{"compound": "Na2BeF4", "space_group": "Ama2", "system": "element: Na", "method": "a learned potential, harmonic, on a structure that the potential relaxed and DFT didn't", "upper-to-lower edge frequency ratio of the lowest phonon band gap (machine-learning potential, 1 if no gap)": 1.12, "MLIP zero-point energy E_ZPE [meV per atom]": 61.3, "S_vib (298 K, MLIP) [J/(mol K)]": 163.8, "average vibrational frequency of Na from a machine-learning potential [cm^-1]": 192}
{"compound": "spinel magnesium indium oxide (MgIn2O4)", "space_group": "Fd-3m, no. 227", "method": "a learned potential, harmonic, on a structure that the potential relaxed and DFT didn't", "upper-to-lower edge frequency ratio of the lowest phonon band gap (machine-learning potential, 1 if no gap)": 1, "MLIP zero-point energy E_ZPE [meV per atom]": 65.5, "S_vib (298 K, MLIP) [J/(mol K)]": 128.1}
{"compound": "SrRh2Ge4", "space_group": "P63/mmc", "method": "PET-MAD, harmonic, on a structure that the potential relaxed and DFT didn't", "upper-to-lower edge frequency ratio of the lowest phonon band gap (machine-learning potential, 1 if no gap)": 1, "MLIP zero-point energy E_ZPE [meV per atom]": 26.8, "S_vib (298 K, MLIP) [J/(mol K)]": 254.8}
{"compound": "ScZr2Bi", "space_group": "Cmcm", "method": "a learned potential, harmonic, on a structure that the potential relaxed and DFT didn't", "upper-to-lower edge frequency ratio of the lowest phonon band gap (machine-learning potential, 1 if no gap)": 1, "MLIP zero-point energy E_ZPE [meV per atom]": 25.5, "S_vib (298 K, MLIP) [J/(mol K)]": 151.6}